DFT results

formula  space group  case  functional  remark  result
Au1 Mg1 Ru1 Sc1  F-43m, #216  -  PBEsol  -  ΔEf -0.5 eV atom⁻¹
Bi2 Pd4 Sb2 Zr3  I-42m, #121  holes  HSE06+SOC  -  maximum power factor divided by relaxation time at 300 K 8.8 ×10¹⁰ W/(m K² s); maximum power factor divided by relaxation time at 600 K 21 ×10¹⁰ W/(m K² s); maximum power factor divided by relaxation time at 900 K 34 ×10¹⁰ W/(m K² s)
Pnma MoGe2(100)/C2/m MgV2O6(10-1) interface  -  -  r2SCAN+rVV10  this method failed a lab check: work of separation  ideal work of separation (W_sep) 1.22 J/m2
Ge1 In1 Sb1  R-3m, #166  -  PET-OMAD-S (machine-learned potential)  -  bulk modulus B0 42 GPa
La3 Rh2 Sn4  C2/m, #12  -  r²SCAN  -  unscreened Drude plasma energy 2.52 eV; unscreened plasma energy (minimum over polarisation directions) 1.79 eV; energy of the lowest plasmon mode 13.03 eV; absorptance averaged over the solar spectrum in the opaque limit 49 %; visible light transmittance of a 10 nm film 29 %; bandwidth of hyperbolic dispersion 0.00 eV
ordered HgGe0.5Si0.5Sb2  I-4, #82  -  MACE-MPA-0 (machine-learned potential)  -  lowest zone-center optical phonon frequency (negative if imaginary) 20.90 1/cm
Al1 Cd1 La3 S7  P6_3, #173  at 300 kelvin  r²SCAN  -  intragrain lattice thermal conductivity along a for a grain size of 100 nm 0.98 W/mK; lattice thermal conductivity along the b axis within a single 100 nm grain 0.98 W/mK; c-axis lattice thermal conductivity of a single 100 nm grain 1.5 W/mK
Ti1 Y1  Pbcm, #57  -  r²SCAN  -  resistivity × MFP, worst axis 344 ×10⁻¹⁶ Ω m²
ordered Hf0.5Ti2.5N2  C2/m, #12  (11-2) surface  r²SCAN  -  E_vac − EF 3.2 eV
CsTaI6  C2/c  neutral Ta vacancy, 32-atom cell  r²SCAN  doubtful: the cell, or its vacuum, may be too small for this result  mean outward relaxation of the nearest neighbours around the defect 0.215 Å; greatest distance moved by any host atom 1.708 Å
ordered IrGa0.5Al1.5  Pmc2_1, #26  -  r²SCAN  -  interband contribution to ε2 at 3 eV 15; interband contribution to ε2 at 5 eV 13
Ba1 P1 Pd1  P6_3/mmc, #194  using the BaCuP cell parameters  r²SCAN  -  ρλ along the c-axis 90.13 10⁻¹⁶ Ω m²